Simulation summary

crystal  space group  functional  result
C8H5NO2  P-1  r2SCAN+rVV10  C44 10.2 GPa; C55 10.2 GPa; C66 4.8 GPa; C14 -2.4 GPa; C15 -1.2 GPa; C16 1.3 GPa
K4H3F  I4/mmm  WC  atomic volume 20.7 Å^3/atom